Mg2MnCl6 (space group C2/m) / r2SCAN+rVV10 (remark: doubtful) / conduction-band effective mass 1.95 m0
R-3m Sb(0001) on a Pm-3m YPd3(111) substrate / r2SCAN+rVV10 / interfacial work of separation 1.64 J/m^2 / minimum interfacial distance 2.57 angstrom / contact potential difference (CPD) 0.214 eV
Sc2SiS (space group R-3m) / GGA-PBEsol / DOS within ~0.2 eV of EF 0.366 states/eV per atom / average Fermi velocity 3.944 10⁵ m/s / VRH shear modulus G 37.97 GPa / E_VRH 99.92 GPa / c11 121.5 GPa / c12 70.93 GPa
La4RhPd3 (space group Pmm2) / r²SCAN / average Bader charge of La 1.35 e / average Bader charge of Rh -1.43 e / average Bader charge of Pd -1.33 e
Mg2ScTi3S8 (space group R-3m), u: 5.3, j: 0.68, double counting: fixed, bands: r2scan, kelvin: 600 / r2SCAN+DMFT at 600 K with U = 5.3 eV, J = 0.68 eV and a fixed double counting / relative DMFT spectral weight of the magnetic ions at the poorer gap edge (taken as 0 for no gap or a gap set by a wide band) 0.00 %
Sr3LaMnCrO8 (space group Amm2) / r2SCAN+U / calculated VBM–CBM gap 1.3 eV
Cs3Re2OCl10 (space group I4/mmm) / r2SCAN+rVV10 / B0 18 GPa
Al2MoF9 (space group P-3m1) / r2SCAN+U / Weiss temperature -4.7 K